First-principles data

Formula; Space group; Case; Method; Remark; Result; experimental value
ordered Hf0.5Zr0.5O2; P-4m2; at 2.5 GPa; HSE06+BSE; -; "binding energy of the lowest direct exciton 0.412 eV; energy of the lowest bright exciton 5.395 eV; refractive index at 589 nm with excitons 2.326"; -
tetragonal NbAlSr2O6; I4/m; -; HSE06+BSE; -; "binding energy of the lowest direct exciton 0.745 eV; refractive index at 589 nm with excitons 2.193"; -
monoclinic Zr3Sr2O8; C2/m; -; HSE06+BSE; -; "binding energy of the lowest direct exciton 0.933 eV; energy of the lowest bright exciton 4.863 eV; refractive index at 589 nm with excitons 2.034"; -
monoclinic Hf2Sc2O7; C2/m; -; G0W0+BSE; -; "binding energy of the lowest direct exciton 0.963 eV; energy of the lowest bright exciton 5.606 eV; refractive index at 589 nm with excitons 2.036"; -
monoclinic UCa2As2O10; C2/m; -; HSE06+BSE; doubtful; binding energy of the lowest direct exciton 2.394 eV; -
tetragonal GeS2; P4_12_12; -; G0W0+BSE; -; "binding energy of the lowest direct exciton 0.463 eV; refractive index at 589 nm with excitons 2.452"; GeS2 (amorphous): refractive index 2.2 (at 589 nm)
cubic Cs2SiH6; Fm-3m; -1% uniaxial strain along [001]; HSE06+BSE; -; "binding energy of the lowest direct exciton 0.770 eV; refractive index at 589 nm with excitons 1.949"; -
trigonal ZrYSbO6; P312; -; HSE06+BSE; -; "binding energy of the lowest direct exciton 0.684 eV; energy of the lowest bright exciton 4.442 eV; refractive index at 589 nm with excitons 1.998"; -
monoclinic NbNO2F6; C2/m; at 1 GPa; HSE06+BSE; -; "binding energy of the lowest direct exciton 3.053 eV; energy of the lowest bright exciton 4.309 eV; refractive index at 589 nm with excitons 1.664"; -
orthorhombic CF4; Cmc2_1; at 3 GPa; HSE06+BSE; -; "binding energy of the lowest direct exciton 3.458 eV; energy of the lowest bright exciton 9.808 eV; refractive index at 589 nm with excitons 1.392"; -
(001)-oriented tetragonal ZnAs2 surface; P4_32_12; 4.8 Å film; HSE06+BSE; -; "binding energy of the lowest direct exciton 0.790 eV; energy of the lowest bright exciton 1.521 eV"; -
β-BeO; -; -; HSE06+BSE; -; "binding energy of the lowest direct exciton 0.933 eV; energy of the lowest bright exciton 8.430 eV; refractive index at 589 nm with excitons 1.728"; "BeO (hexagonal, P63mc): refractive index 1.72 (at 589 nm); BeO (wurtzite, P63mc): exciton binding energy 175 meV"
tetragonal OCl2; I4_1/amd; at 2 GPa; HSE06+BSE; -; binding energy of the lowest direct exciton 1.849 eV; -
orthorhombic Rb4F3Br; Pmmm; -; HSE06+BSE; -; "binding energy of the lowest direct exciton 1.086 eV; energy of the lowest bright exciton 4.654 eV; refractive index at 589 nm with excitons 1.607"; -
orthorhombic RbHS; Cmc2_1; at 3 GPa; HSE06+BSE; -; "binding energy of the lowest direct exciton 0.588 eV; refractive index at 589 nm with excitons 2.013"; -
trigonal MgRbAsCl6; P312; -; HSE06+BSE; -; "binding energy of the lowest direct exciton 1.179 eV; energy of the lowest bright exciton 3.381 eV; refractive index at 589 nm with excitons 2.047"; -
RbClF2; C2/m; -; HSE06+BSE; -; binding energy of the lowest direct exciton 4.910 eV; -
AlB2N3; I-4m2; +1% biaxial strain in the (001) plane; HSE06+BSE; -; "binding energy of the lowest direct exciton 0.333 eV; refractive index at 589 nm with excitons 2.185"; -
Sn2PtSe6; P-31m; sheet, 1 layer; HSE06+BSE; -; "binding energy of the lowest direct exciton 0.625 eV; energy of the lowest bright exciton 1.764 eV"; -
orthorhombic AlAg2F5; Immm; -; HSE06+BSE; -; "binding energy of the lowest direct exciton 1.544 eV; energy of the lowest bright exciton 2.833 eV"; -
ferroelectric NbLiO3; -; +4.5% shear strain between [0001] and [11-20]; HSE06+BSE; -; "binding energy of the lowest direct exciton 0.581 eV; refractive index at 589 nm with excitons 2.349"; unstrained NbLiO3 (R3c): refractive index 2.3 (at 515 nm)
trigonal GaSnTlF6; P3; -; HSE06+BSE; -; "binding energy of the lowest direct exciton 0.837 eV; energy of the lowest bright exciton 4.643 eV; refractive index at 589 nm with excitons 1.906"; -